We ran r2SCAN meta-GGA on MgRh$_2$Ir$_2$Be$_2$ [#139] and found that its unit-cell volume is 172.8 Å³ and its number of atoms in the cell is 14.
When In$_2$Ga$_2$SbAs$_3$ [#6] is calculated with GGA-PBEsol, the volume of the conventional unit cell is 214.3 Å³ and the number of atoms in the cell is 8.
We ran DFT-LDA on ScIn$_3$N$_4$ [#215] and found that its volume of the unit cell is 119.2 Å³ and its number of formula units Z is 1.
We ran r2SCAN meta-GGA on FeInReO$_6$ [#113] and found that its unit cell volume (Z = 2) is 204.8 Å³.